DFT results

Zr11VO24 (space group P1), (001) surface / r²SCAN+U (remark: with the H2O split) / adsorption energy of H2O on a metal or metalloid ion: -1.46 eV / adsorption energy of CO on a metal or metalloid ion less that of H2O: 0.98 eV
triclinic MgCoO3(001) surface (space group P-1), on: cation / r²SCAN+U / adsorption energy of H2O on a metal or metalloid ion: -1.16 eV / adsorption energy of NH3 on a metal or metalloid ion: -1.34 eV / adsorption energy of H2O on a metal or metalloid ion less that of NH3: 0.17 eV